[DFT (r2SCAN)] Ba3C4Ni (No. 12): ρ × λ (worst axis) = 44.4 ×10⁻¹⁶ Ω m²
[r²SCAN+U] Mg2MoNbO6 (No. 146), at 600 K: lattice contribution to the thermal conductivity parallel to a = 4.2 W/(m·K), κph ∥ b = 4.2 W/(m·K), phonon thermal conductivity parallel to c = 4.5 W/(m·K)
[r²SCAN with HSE06 band edges] AgBiF4 (No. 123), Ag_Bi defect (remark: further charges may be stable): (−/2−) charge transition level above the VBM = 1.97 eV, (−/2−) charge transition level below the CBM = 1.84 eV
[HSE06 + spin-orbit coupling] HgO3Te (No. 2), holes: S (900 K, doping 1e+18 cm⁻³) = 758 μV K⁻¹, S (900 K, doping 1e+19 cm⁻³) = 560 μV K⁻¹, S (900 K, doping 1e+20 cm⁻³) = 363 μV K⁻¹, S (900 K, doping 1e+21 cm⁻³) = 177 μV K⁻¹